- SnRu4Ta3 [Pmmm]: r²SCAN hull distance 86 meV per atom, atomisation energy per atom 6.86 eV atom⁻¹, Fermi-level density of states 0.76 per eV per atom, γ_bare 14.32 mJ/(mol K²), volumetric mass density 13.94 g/cc, DFT+SOC formation energy -0.325 eV atom⁻¹
- Ti4NbCo5 [P4/mmm], at 8 GPa: PBEsol+DMFT γ 45.00 mJ/(mol K²)
- SnZnLaCa [F-43m]: r²SCAN hull distance 117 meV per atom, atomisation energy per atom 3.26 eV atom⁻¹, Fermi-level density of states 0.76 per eV per atom, γ_bare 7.16 mJ/(mol K²), volumetric mass density 5.42 g/cc, DFT+SOC formation energy -0.570 eV atom⁻¹
- Mn2FeGe3 [Cmmm]: r²SCAN hull distance 54 meV per atom, atomisation energy per atom 3.87 eV atom⁻¹, Fermi-level density of states 0.38 per eV per atom, γ_bare 5.34 mJ/(mol K²), volumetric mass density 7.15 g/cc
- Ir4Rh3Fe [C2/m]: r²SCAN hull distance 26 meV per atom, atomisation energy per atom 6.24 eV atom⁻¹, Fermi-level density of states 0.98 per eV per atom, γ_bare 18.48 mJ/(mol K²), volumetric mass density 16.99 g/cc, DFT+SOC formation energy -0.062 eV atom⁻¹
- Mo9ScY2 [R-3m]: PBEsol+DMFT γ 31.31 mJ/(mol K²)
- Zr2O [Pnnm]: r²SCAN hull distance 24 meV per atom, atomisation energy per atom 6.70 eV atom⁻¹, Fermi-level density of states 0.39 per eV per atom, γ_bare 2.73 mJ/(mol K²), volumetric mass density 6.92 g/cc
- ordered Ta0.5Nb0.5As [Imm2], -2.4% equibiaxial strain in (001): PBEsol+DMFT γ 0.522 mJ/(mol K²)
- CaSr3Ba3 [C2/m]: r²SCAN hull distance 77 meV per atom, atomisation energy per atom 1.90 eV atom⁻¹, Fermi-level density of states 1.10 per eV per atom, γ_bare 18.20 mJ/(mol K²), volumetric mass density 2.75 g/cc
- AuCuBaP [P4/nmm]: r²SCAN hull distance 96 meV per atom, atomisation energy per atom 3.87 eV atom⁻¹, Fermi-level density of states 0.44 per eV per atom, γ_bare 4.12 mJ/(mol K²), volumetric mass density 7.96 g/cc, DFT+SOC formation energy -0.681 eV atom⁻¹
- Ti6Si2BC [C2/m]: PBEsol+DMFT γ 18.44 mJ/(mol K²)
- InMg5 [Cm]: r²SCAN hull distance 25 meV per atom, atomisation energy per atom 1.87 eV atom⁻¹, Fermi-level density of states 0.36 per eV per atom, γ_bare 5.16 mJ/(mol K²), volumetric mass density 2.89 g/cc